Crystal & Symmetry & Case & Theory & Remark & Result \\
\hline
beta-H$_{2}$CdO$_{2}$ & - & (0001) plane strained biaxially by -2.4% & PBE+D3(BJ) & doubtful & hole mass (harmonic mean over directions) 1.148 m_e \\
Cd$_{2}$PbSe$_{3}$ & Imm2 & - & PBE & - & calculated smallest direct gap 1.697 eV \\
Mn$_{2}$Cs$_{3}$P$_{2}$H & I4/mmm & - & r2SCAN & - & density 4.03 g/cm³; energy above competing phases 20 meV/atom; cohesive energy 2.74 eV/atom \\
NiPt3O6 & Cmmm & - & r²SCAN+U & - & volume 11.2 Å³/atom \\